First-principles data

Q: What does r2SCAN+rVV10 give for TiN(001) on Nb-ended Nb2AlC(0001) (211 MAX structure)?
A: The work of separation is 2.99 J m-2, the work of adhesion (limited to the metal's work of cohesion) is 2.99 J m-2, the contact angle is 47 ° and the interfacial distance is 2.20 angstrom.

Task: estimate the r2SCAN+rVV10 result for P-31m Ta2N(10-10) on P21/m MoTe2(001).
Answer: work of separation 1.54 J m-2, shortest distance across the interface 2.73 angstrom and ΔΦ (Ta2N relative to MoTe2) -0.432 eV

Task: estimate the r2SCAN+rVV10 result for a film of tetragonal Ba2Nb5O9(001) on tetragonal ZnSb2O6(100) (remark: this method failed a lab check: work of separation).
Answer: work of separation 2.24 J m-2

Q: What does r2SCAN+rVV10 give for a film of hexagonal CoSn(10-10) on hexagonal CrSb(0001)?
A: The work of separation is 2.74 J m-2, the shortest distance across the interface is 2.48 angstrom and the ΔΦ (CoSn relative to CrSb) is 0.87 eV.

Q: What does r2SCAN+rVV10 give for P6/mmm ThNi2(0001) on P4/nmm LaOF(101) (remark: this method failed a lab check: work of separation)?
A: The work of separation is 1.23 J m-2.

Q: What does r2SCAN+rVV10 give for a film of cubic TiCoSb(100) on orthorhombic LaOS(201)?
A: The work of separation is 1.78 J m-2, the shortest distance across the interface is 1.74 angstrom and the dipole-induced potential shift at the interface is 0.20 eV.

Task: estimate the r2SCAN+rVV10 result for a film of cubic ThTe(110) on rhombohedral Zr3O(10-11).
Answer: work of separation 2.06 J m-2, shortest distance across the interface 2.40 angstrom and ΔΦ (ThTe relative to Zr3O) -0.58 eV

Task: estimate the r2SCAN+rVV10 result for a film of orthorhombic SrH2(001) on orthorhombic CaH2(100), coincidence cell 2.
Answer: work of separation 0.832 J m-2, shortest distance across the interface 2.34 angstrom and dipole-induced potential shift at the interface -1.43 eV

Q: What does r2SCAN+rVV10 give for a film of hexagonal V2GaC(0001) on tetragonal YPO4(110) (remark: this method failed a lab check: work of separation)?
A: The work of separation is 1.66 J m-2.

Task: estimate the r2SCAN+rVV10 result for a film of cubic Rb2TeCl6(100) on orthorhombic Ba2ZnBi2(010).
Answer: work of separation 0.25 J m-2, shortest distance across the interface 3.13 angstrom and dipole-induced potential shift at the interface -0.25 eV

Task: estimate the r2SCAN+rVV10 result for a film of cubic Yb(111) on cubic Rb2Se(111) (remark: this method failed a lab check: work of separation).
Answer: work of separation 0.295 J m-2

Q: What does r2SCAN+rVV10 give for a film of cubic Cu(110) on orthorhombic SrTa2O6(001) (remark: this method failed a lab check: work of separation)?
A: The work of separation is 1.12 J m-2.

Task: estimate the r2SCAN+rVV10 result for F-43m InP(110) on R3m CsGeI3(11-20).
Answer: work of separation 0.46 J m-2, shortest distance across the interface 2.45 angstrom and dipole-induced potential shift at the interface -1.31 eV

Task: estimate the r2SCAN+rVV10 result for a film of tetragonal NbP(103) on cubic YAg(110).
Answer: work of separation 2.51 J m-2, shortest distance across the interface 2.41 angstrom and ΔΦ (NbP relative to YAg) 1.64 eV

Q: What does r2SCAN+rVV10 give for Cmcm TlI(111) on Fd-3m Ge(111), fit 4?
A: The work of separation is 0.732 J m-2, the shortest distance across the interface is 2.70 angstrom and the dipole-induced potential shift at the interface is -0.460 eV.

Task: estimate the r2SCAN+rVV10 result for a film of rhombohedral PtCoO2(01-12) on cubic IrAs3(110) (remark: this method failed a lab check: work of separation).
Answer: work of separation 1.53 J m-2